DFT results

Task: estimate the r2SCAN meta-GGA result for Ba2Pt4InSn (space group P-3m1).
Answer: mean Bader charge (Ba) 1.34 e, mean Bader charge (Pt) -0.96 e, mean Bader charge (In) 0.60 e and mean Bader charge (Sn) 0.55 e

Task: estimate the r2SCAN+rVV10 result for monoclinic NaAu2Sb2 (space group C2/m, #12).
Answer: mean Bader charge (Na) 0.85 e, mean Bader charge (Au) -0.54 e and mean Bader charge (Sb) 0.11 e